DFT results

| Formula | Space group | Case | Theory | Mean relative phonon linewidth at 300 K (BTE, r2SCAN+U, one element's mass changed) [%] | Relative coherence contribution to the lattice thermal conductivity at 300 K (BTE, r2SCAN+U, mass of one element modified) [%] | Proportion of heat-carrying phonon scattering caused by 4-phonon interactions at 300 K (Peierls-Boltzmann equation, r2SCAN with a Hubbard U correction, one element assigned a different mass) [%] | κ-weighted median phonon MFP at 300 K with mass substitution on one element (Boltzmann transport, r2SCAN with Hubbard U) [nm] |
|---|---|---|---|---|---|---|---|
| Sr6LaMnB6O18 | P-1, #2 | temperature: 300, mass of: La, mass: 88.9 | Boltzmann equation in r2SCAN+U, with La's mass set to 88.9 | 3.82 | 32.77 | 13.8 | 11.0 |